Calculated properties

r2SCAN gives AlCo in P2$_1$3 a unit cell volume of 96.08 Å³ and a number of atoms in the cell of 8. r2SCAN gives CsGaS$_3$ in Cc a unit cell volume (20 atoms) of 608.6 Å³. r2SCAN gives CsNb$_2$O$_6$Rb in P$\bar{1}$ a unit cell volume of 364.4 Å³ and a number of atoms in the cell of 20. rev-vdW-DF2 gives GdPd in Cmcm a unit cell volume of 181.4 Å³ and a number of atoms in the cell of 8. PET-MAD-S 1.6 (machine-learned potential) predicts that AuTi$_3$ in I4/mmm has a unit cell volume (Z = 2) of 134.6 Å³. PBE gives CSi$_3$ in Pmma a unit cell volume of 126.1 Å³ and a number of atoms in the cell of 8. PBE+U gives Bi$_2$MnNiO$_6$ in P2$_1$/c a unit cell volume of 239.2 Å³ and a number of formula units Z of 2. PBE predicts that N$_2$SnZn in Ima2 has a unit cell volume (32 atoms) of 448.2 Å³ and a volume per atom of 14.01 Å³. r2SCAN+U predicts that Fe$_6$O$_7$Zn in P$\bar{6}$ has a unit cell volume (28 atoms) of 330.4 Å³. r2SCAN+rVV10 gives Cl$_6$HgIr in C2 a unit cell volume (Z = 2) of 398.1 Å³ and a volume per atom of 24.88 Å³. PBE predicts that 21R-CSi has a unit cell volume (hexagonal axes, 42 atoms) of 441.0 Å³ and a volume per atom of 10.50 Å³. PBEsol gives TaVS5 in Pm a unit cell volume (Z = 1) of 139.9 Å³. r2SCAN+rVV10 predicts that K$_2$H$_6$C$_3$(HCO$_3$)$_2$ in C2/c has a unit cell volume of 872.8 Å³ and a number of atoms in the cell of 84. PBE+U predicts that FeLi$_3$Mn$_4$O$_8$ in P$\bar{1}$ has a unit cell volume (Z = 1) of 159.7 Å³ and a volume per atom of 9.980 Å³. r2SCAN gives Ca2(Se2O5)(SeO3) in P-1 a unit cell volume of 391.6 Å³ and a number of formula units Z of 2. r2SCAN+U predicts that K3Mg2MnF9 in P-3m1 has a unit cell volume of 199.2 Å³ and a number of atoms in the cell of 15. LDA gives BGa$_2$InP$_4$ in R3m a unit cell volume (hexagonal axes) of 449.7 Å³ and a number of atoms in the cell of 24. PBEsol predicts that Cd$_3$Hg$_2$S$_5$ in R3m has a unit cell volume (hexagonal axes) of 749.0 Å³ and a number of formula units Z of 3. r2SCAN gives CuGa$_3$La$_2$Pd$_4$ in P$\bar{4}$m2 a unit cell volume (Z = 1) of 193.2 Å³ and a volume per atom of 19.32 Å³. optB86b-vdW predicts that InTa$_3$ in P4/mmm has a unit cell volume (Z = 1) of 74.44 Å³. PBEsol predicts that AcCl$_4$K in Fd$\bar{3}$m has a unit cell volume of 2908 Å³ and a number of formula units Z of 16. LDA gives Be$_3$CdTe$_4$ in Cm a unit cell volume (16 atoms) of 385.4 Å³. r2SCAN predicts that Zr6RuGe2 in P-62m has a unit cell volume of 180.6 Å³ and a number of formula units Z of 1. PBE predicts that GeNiPdSi in Pmc2$_1$ has a unit cell volume of 115.2 Å³ and a number of formula units Z of 2.